Crystal; Symmetry; Theory; Energy above hull [meV/atom]; Cohesive energy [eV/atom]; Density [g/cm³]; Formation energy with spin-orbit coupling [eV/atom]
Cs2CuAuCl6; I4/mmm; r2SCAN+rVV10; 0.0; 3.15; 4.55; -1.411